According to PBE, ordered ZnSe0.75S0.25 in #215 has a cell volume of 181.7 Å³ and a number of atoms in the cell of 8.
At the PBEsol level, intermetallic ZrCo2 in #227 shows a cell volume of 314.3 Å³, a number of formula units Z of 8 and a volume per atom of 13.10 Å³.
According to SevenNet-l3i5 (machine-learned potential), cadmium indium gallium oxide (Cd2InGaO5) in #194 has a cell volume of 254.4 Å³ and a number of atoms in the cell of 18.
According to HSE06, intermetallic Ti4IrCu in #123 has a cell volume (Z = 1) of 92.00 Å³.
At the PBE level, L12 Ti3Al shows a cell volume of 66.48 Å³, a number of formula units Z of 1 and a volume per atom of 16.62 Å³.
According to rMS-RPBEl, mercury gallium aluminum selenide (HgGaAlSe4) in #82 has a cell volume of 380.5 Å³ and a number of formula units Z of 2.
According to revTPSS, Sc3BBi in #221 has a cell volume (Z = 1) of 101.1 Å³ and a volume per atom of 20.22 Å³.
At the optB88-vdW level, SbB5P6 in #38 shows a cell volume of 433.4 Å³ and a number of atoms in the cell of 24.
At the PBE+D3(BJ) level, NbWSe2S2 in #156 shows a cell volume of 115.4 Å³ and a number of formula units Z of 1.
According to WC, intermetallic InAgCu2 in #164 has a cell volume of 62.62 Å³, a number of atoms in the cell of 4 and a volume per atom of 15.66 Å³.
According to r2SCAN, Zr4CN in #109 has a cell volume of 399.8 Å³ and a number of atoms in the cell of 24.
At the PBE level, sodium thallium oxide (NaTlO2) in #166 shows a cell volume (hexagonal axes, 12 atoms) of 168.1 Å³ and a volume per atom of 14.01 Å³.
At the r2SCAN level, intermetallic Fe5Pd in #65 shows a cell volume of 150.2 Å³, a number of formula units Z of 2 and a volume per atom of 12.52 Å³.
At the PET-OMat-S (machine-learned potential) level, intermetallic Ti2NiAu in #99 shows a cell volume of 61.33 Å³ and a number of atoms in the cell of 4.
According to r2SCAN+U, CuSeO3 in #14 has a cell volume (Z = 8) of 539.2 Å³.
According to r2SCAN, Th2Ru2Tl in Cmmm has a cell volume of 239.4 Å³ and a number of formula units Z of 2.
According to rVV10, MgSnAt4 in #12 has a cell volume (Z = 2) of 494.3 Å³ and a volume per atom of 41.19 Å³.
At the PBEsol level, scandium silver carbide (Sc2Ag2C) in #166 shows a cell volume (hexagonal axes) of 251.1 Å³, a number of formula units Z of 3 and a volume per atom of 16.74 Å³.
According to PBE, lutetium nickel silicide (LuNi3Si2) in #191 has a cell volume (Z = 1) of 82.26 Å³.
At the r2SCAN level, intermetallic La4RhAu2In in #166 shows a cell volume (hexagonal axes, 24 atoms) of 640.2 Å³.
At the rVV10 level, HfSnS2Se2 in #8 shows a cell volume of 303.6 Å³, a number of formula units Z of 2 and a volume per atom of 25.30 Å³.
According to r2SCAN, MgZnSc4O8 in F-43m has a cell volume of 671.3 Å³, a number of formula units Z of 4 and a volume per atom of 11.99 Å³.
According to PBEsol, intermetallic Ca2Pd2Ga in #15 has a cell volume (20 atoms) of 416.5 Å³ and a volume per atom of 20.82 Å³.
According to PBEsol, scheelite-type ScVO4 has a cell volume (24 atoms) of 246.7 Å³ and a volume per atom of 10.28 Å³.